Sm3Sc(HO2)(SeO4)4(OH)3·4H2O (#1)
functional: derived from HSE06, and from the study of self-trapping (r²SCAN+rVV10, with the carrier's self-interaction removed), with any spin-orbit correction
remark: 4f levels left out
theoretical band gap (including any spin-orbit correction) minus the self-trapped hole level depth: 1.59 eV

Zn7Ge(SH)8Cl8 (#1)
functional: derived from HSE06, and from the study of self-trapping (r²SCAN, with the carrier's self-interaction removed), with any spin-orbit correction
theoretical band gap (including any spin-orbit correction) minus the self-trapped hole level depth: 1.92 eV